Computed values

When the Au(111)/YTaO4(010) contact is calculated with r2SCAN+rVV10 with HSE06 band edges (remark: this method failed a lab check: a barrier's change between two metals on one substrate), the electron barrier is 1.80 eV and the hole barrier is 3.84 eV. When Mo3W2 (I4/mmm) is calculated with r2SCAN meta-GGA, the electrons per atom (filled shells, W 5d) is 4.8, the band centre from the Fermi level (filled shells, W 5d) is -3.13 eV, the electrons per atom (filled shells, Mo 4d) is 5.2 and the band centre from the Fermi level (filled shells, Mo 4d) is -3.08 eV. When TlMnAuCl6 (C2) is calculated with HSE06 hybrid DFT, the computed least direct gap is 1.72 eV and the computed band gap with spin-orbit coupling is 1.60 eV. When SrCu2O2 (I41/amd) (+0.5% biaxial strain in the (110) plane) is calculated with PET-OMAD-S (machine-learned potential), the volume is 14.3 Å³/atom. When KPrTe4 (P4/nbm) is calculated with r2SCAN+rVV10, the field gradient Vzz (K) is -0.26 ×10²¹ V/m², the field gradient's asymmetry (K) is 0.00, the quadrupole coupling size (K) is 0.381 MHz, the highest NQR line (K) is 0.190 MHz, the field gradient Vzz (Te) is 72.6 ×10²¹ V/m² and the field gradient's asymmetry (Te) is 0.15. We ran r2SCAN+rVV10 on FeNbSe2 (P21/c) and found that its energy of formation is -0.63 eV/atom. When CoSb3 (Im-3) is calculated with r2SCAN+rVV10, corrected for spin-orbit coupling, the computed band gap is 0.45 eV. Measurements on it find a band gap of 0.04 eV (from Shubnikov-de Haas data, p-type). When the Vac(Ga)-Ge(Ga) complex in beta-Ga2O3 is calculated with HSE06 hybrid DFT, the net spin moment (charge 0) is 2 μB and the net spin moment (charge -2) is 0 μB. When La(i) in LaO9Sb3 (Cmcm) (at the allowed chemical potentials that minimize its formation energy) is calculated with r2SCAN with HSE06 band edges (remark: further charges may be stable), the formation energy with Fermi level in mid gap is 0.20 eV. When CNa2NiO7P (P1) is calculated with HSE06 hybrid DFT, the sizes of the largest moments within atomic spheres (Ni) is 1.26 μB and the sizes of the largest moments within atomic spheres (O) is 0.15 μB. We ran r2SCAN meta-GGA on MnRu3Sc2 (P63/mmc) and found that its nearest neighbours (Ru–Ru) is 2.52 Å, its nearest neighbours (Mn–Ru) is 2.57 Å and its nearest neighbours (Sc–Sc) is 2.98 Å. We ran r2SCAN meta-GGA on B2Os2Th (Fddd) and found that its states at Fermi level with spin-orbit coupling is 0.28 per eV per atom.